First-principles data

According to r²SCAN, orthorhombic Gd4O4Se3 (Amm2) has an average volume per atom of 18.7 Å³/atom. According to r²SCAN, monoclinic Ga2Fe2Y2C (C2/m) has a highest magnetic moment on any atom of 2.23 μ_B, a magnetization of 0.00 T, a modulus of the electron spin polarization P(E_F) of 0.0 % and a ferromagnetic stabilization energy relative to the lowest competing magnetic order of -126 meV per magnetic atom.